Calculated properties

[r²SCAN+rVV10] Bi(SO3)F (1 0 0) surface (P2_1/m, no. 11): surface semilocal EA = 2.61 eV, surface ionisation energy I at the semilocal level = 6.57 eV
[PET-MAD-S 1.6+D3(BJ) (machine-learned potential)] MgHg7SSe7 (P3m1, no. 156): mean atomic volume = 28.4 Å^3/atom
[r²SCAN+D3(BJ)] ordered SnS1.5Se0.5 (C2/m, no. 12), +1% isotropic strain within the (001) plane: mean atomic volume = 24.5 Å^3/atom
[HSE] PrOBr (P4/nmm) (remark: 4f levels left out): calculated lowest direct bandgap = 5.70 eV
[r²SCAN] Ca2PtO4 (Pbam, no. 55): bandgap pressure coefficient αP = 5.2 meV/GPa, calculated V(dE_g/dV) = -0.68 eV, calculated volume deformation potential of the minimum direct band gap = -1.20 eV, bulk modulus under hydrostatic loading = 131 GPa
[r²SCAN] GaRhF6 (P2_1/c, no. 14): net magnetic moment μ = 0.00 Bohr magnetons per atom
[r²SCAN] Er4YAl15 (R-3m): Er root mean square displacement (1D RMSD) at 298 K = 0.064 Å, Y root mean square displacement (1D RMSD) at 298 K = 0.069 Å, Al root mean square displacement (1D RMSD) at 298 K = 0.084 Å
[r²SCAN] BiGa2S4 (P4/nnc, no. 126), temperature: 300 K: median mean free path of heat carriers = 59 nm, median vg of heat-carrying phonons = 2.0 km/s, thermal-conductivity-weighted median phonon lifetime = 30 ps
[r²SCAN+rVV10] MgSb (Pbca, no. 61), temperature: 300 K: third-order anharmonic force in classically sampled thermal configurations as a percent of the harmonic force = 23, percentage of the inverse lifetime of heat-carrying phonons due to four-phonon collisions = 10, 100 × κC/(κP + κC) = 4
[r²SCAN+U] double perovskite Ca2FeWO6 (P2_1/c, no. 14): net magnetic moment μ = 0.00 Bohr magnetons per atom
[r²SCAN] LiPd2Sn (Fm-3m): stiffness matrix element C11 = 131 GPa, stiffness matrix element C12 = 115 GPa, stiffness matrix element C44 = 58.5 GPa
[r²SCAN] ScZr2Ni (Cmcm, no. 63): volume-normalised absorption cross-section of a small spherical particle in water over 400–700 nm = 15 μm²/μm³, volume-normalised absorption cross-section of a small spherical particle in water over 700–1350 nm = 4.1 μm²/μm³
[r²SCAN+rVV10] W3CrCN3 (P3m1, no. 156), neutral N self-interstitial, supercell of 32 atoms: density of states within about 0.4 eV of the Fermi energy = 0.432 states/eV per atom
[r²SCAN] YbRu2 (P63/mmc): heat of formation = -0.19 eV atom⁻¹
[HSE] MnGeO4 (Cmmm, no. 65): calculated lowest direct bandgap = 2.62 eV
[r²SCAN] Ba2Au5Ga4 (Fmmm, no. 69): ε2^inter(3 eV) = 9.4, ε2^inter(5 eV) = 4.8